Simulation summary

Task: estimate the DFT-r2SCAN result for MnSbSe (space group P21/c).
Answer: Mn-site V_zz 0.81 ×10²¹ V/m², EFG asymmetry parameter η at the Mn site 0.71, size of the Mn NMR quadrupolar coupling C_Q 6.46 MHz, highest Mn NQR frequency 1.79 MHz, Sb-site V_zz 46.3 ×10²¹ V/m² and EFG asymmetry parameter η at the Sb site 0.22

Task: estimate the r2SCAN+rVV10 result for Sr2LaGaO (space group P4/mmm, tetragonal).
Answer: O-site V_zz 0.42 ×10²¹ V/m², EFG asymmetry parameter η at the O site 0.00, size of the O NMR quadrupolar coupling C_Q 0.261 MHz and highest O NQR frequency 0.078 MHz

Q: What does DFT-r2SCAN give for Y3Mg3Pd2Au (space group P-62m)?
A: The Pd-site V_zz is 6.57 ×10²¹ V/m², the EFG asymmetry parameter η at the Pd site is 0.00, the size of the Pd NMR quadrupolar coupling C_Q is 105 MHz and the highest Pd NQR frequency is 31.5 MHz.

Task: estimate the DFT-r2SCAN result for RhPdZnIn (space group Pmmm, orthorhombic).
Answer: Rh-site V_zz 2.64 ×10²¹ V/m², EFG asymmetry parameter η at the Rh site 0.65, Pd-site V_zz 7.08 ×10²¹ V/m², EFG asymmetry parameter η at the Pd site 0.32, size of the Pd NMR quadrupolar coupling C_Q 113 MHz and highest Pd NQR frequency 33.3 MHz

Task: estimate the r2SCAN+rVV10 result for Li3InBr6 (space group C2/c, monoclinic).
Answer: In-site V_zz 3.62 ×10²¹ V/m², EFG asymmetry parameter η at the In site 0.18, size of the In NMR quadrupolar coupling C_Q 67.6 MHz and highest In NQR frequency 11.2 MHz

Task: estimate the DFT-r2SCAN result for NiIrSi2 (space group Pmm2, orthorhombic).
Answer: Ni-site V_zz 2.42 ×10²¹ V/m², EFG asymmetry parameter η at the Ni site 0.93, size of the Ni NMR quadrupolar coupling C_Q 9.49 MHz and highest Ni NQR frequency 5.39 MHz

Task: estimate the DFT-r2SCAN result for LaZnAl (space group Ima2, orthorhombic).
Answer: La-site V_zz 10.8 ×10²¹ V/m², EFG asymmetry parameter η at the La site 0.38, size of the La NMR quadrupolar coupling C_Q 53.6 MHz, highest La NQR frequency 11.3 MHz, Zn-site V_zz 2.24 ×10²¹ V/m² and EFG asymmetry parameter η at the Zn site 0.62

Q: What does DFT-r2SCAN give for Zr2Pd5Pt5 (space group C2/m, monoclinic)?
A: The Zr-site V_zz is 2.66 ×10²¹ V/m², the EFG asymmetry parameter η at the Zr site is 0.03, the size of the Zr NMR quadrupolar coupling C_Q is 11.3 MHz and the highest Zr NQR frequency is 3.39 MHz.

Task: estimate the r2SCAN+U result for AlW2MoO8 (space group P2/c).
Answer: Al-site V_zz -2.15 ×10²¹ V/m², EFG asymmetry parameter η at the Al site 0.60, size of the Al NMR quadrupolar coupling C_Q 7.62 MHz, highest Al NQR frequency 2.15 MHz, W-site V_zz 5.33 ×10²¹ V/m² and EFG asymmetry parameter η at the W site 0.51

Q: What does r2SCAN+rVV10 give for CsRbGeSe3 (space group C2/m)?
A: The Cs-site V_zz is 5.43 ×10²¹ V/m², the EFG asymmetry parameter η at the Cs site is 0.13, the size of the Cs NMR quadrupolar coupling C_Q is 0.451 MHz, the highest Cs NQR frequency is 0.096 MHz, the Rb-site V_zz is 2.70 ×10²¹ V/m² and the EFG asymmetry parameter η at the Rb site is 0.40.

Q: What does r2SCAN+U+rVV10 give for FeF2·2H2O (space group C2/m)?
A: The H-site V_zz is 3.55 ×10²¹ V/m², the EFG asymmetry parameter η at the H site is 0.14, the size of the H NMR quadrupolar coupling C_Q is 0.245 MHz, the highest H NQR frequency is 0.193 MHz, the F-site V_zz is -3.83 ×10²¹ V/m² and the EFG asymmetry parameter η at the F site is 0.26.

Q: What does DFT-r2SCAN give for RbTmO2 (space group R-3m, rhombohedral)?
A: The Rb-site V_zz is -14.1 ×10²¹ V/m², the EFG asymmetry parameter η at the Rb site is 0.00, the size of the Rb NMR quadrupolar coupling C_Q is 45.4 MHz and the highest Rb NQR frequency is 22.7 MHz.